Computed values

compound  space group  case  theory  avg. NN distance r<sub>NN</sub> [angstrom]  distance from sulfur to the closest atom in its first coordination shell [angstrom]  maximum distance from S to its first-shell neighbors [angstrom]
NbW<sub>3</sub>S<sub>8</sub>  #44  (010) in-plane biaxial strain of -3%, no out-of-plane cell relaxation  r2SCAN+D3(BJ)  2.393  2.387  2.428